Computed values

monoclinic Bi₂Pt₃Sb₂ [P2₁/c, no. 14] by DFT (r2SCAN) => NN Pt–Sb separation 2.60 angstrom, NN Pt–Bi separation 2.81 angstrom
tetragonal AlCo₄Ti₅ [P4/mmm, no. 123] by AM05+SOC => magnetic moment per atom 0.31 μ_B/atom
monoclinic CaCl₅CsMn [C2/c, no. 15] by r2SCAN + SOC => MCA constant 0.011 MJ/m³, MCA energy 0.017 meV per magnetic atom, spin magnetization μ₀M 0.23 T
monoclinic LiMoO₄Pa [C2/m, no. 12] by r2SCAN+U => hull distance 236 meV/atom, density ρ 7.37 g/cm³, ΔE_f with SOC -2.734 eV/atom
Pd5Au4Al4 [I4/m] by DFT (r2SCAN) => ε″ (interband, 3 eV) 10, ε″ (interband, 5 eV) 6.0
Cs2PtCl2Br2 [Pmm2], neutral Cl vacancy, 28-atom cell by WC (remark: doubtful) => calculated maximum bandgap in the neighbourhood of the Fermi energy 1.447 eV
cubic Cr₂F₆OV₂ [Fd3̄m, no. 227] by r2SCAN+U => magnetic moment per atom 1.00 μ_B/atom
monoclinic AlGaSe₃ [Cc, no. 9] by evGW0@PBEsol => calculated band gap 2.66 eV
Zr9Mo4O3 [P63/mmc], Hf substituting for Zr (14-fold site), 1 in 18 by DFT (r2SCAN) => unit-cell edge length a 8.650 angstrom, lattice parameter c 8.479 angstrom, average distance from the dopant site to its 2 nearest neighbors 2.209 angstrom, volume change per atom -0.209 %
orthorhombic SbO₂ (antimony tetroxide) [Pna2₁, no. 33], 300 K by DFT (r2SCAN) => lattice thermal conductivity 5.7 W/(m·K), lattice thermal conductivity κ_l in the absence of isotopic disorder 5.8 W/(m·K), lattice thermal conductivity κ_L for 100 nm grains 3.8 W/(m·K), thermal diffusivity α (lattice only) 2.4 mm²/s, isochoric heat capacity per unit volume 2.42 MJ/(m³ K), heat-capacity-weighted phonon–phonon linewidth in per cent of frequency 1.6
La4CoZn2 [P21/m] by DFT (r2SCAN) => NN La–Co separation 2.30 angstrom, NN Co–Zn separation 2.54 angstrom, NN La–Zn separation 3.03 angstrom
ScTi2S4 [C2/m] by hybrid DFT (HSE06) => size of the largest magnetic moment inside any titanium atomic sphere 0.95 Bohr magnetons